Formula & Symmetry & Case & Method & MLIP-BTE ⟨κ_lat⟩ at 300 K [W/m-K] & MLIP-BTE lattice thermal conductivity κ_L in the best-conducting direction at 300 K [W/m-K] & Boltzmann-transport lattice thermal conductivity κ_l along the poorest-conducting direction at 300 K from a machine-learned force field [W/m-K] & κ_ph anisotropy ratio (max/min, 300 K, MLFF + BTE) & Isotropic average of κ_l at 300 K in the absence of isotopic disorder (MLFF-based Boltzmann transport calculation) [W/m-K] & MLIP-predicted mean relative line width of the phonon modes at 300 K from the Peierls-Boltzmann equation [%] \\
\hline
AcAs & Fm-3m & temperature: 300 & Boltzmann equation in PET-MAD, on a structure that the potential relaxed and DFT didn't & 15.37 & 15.37 & 15.37 & 1.00 & 15.37 & 0.50 \\
AgCuB2Se4 & I-4 & temperature: 300 & Boltzmann equation in PET-MAD, on a structure that the potential relaxed and DFT didn't & 1.95 & 1.97 & 1.93 & 1.02 & 2.04 & 2.62 \\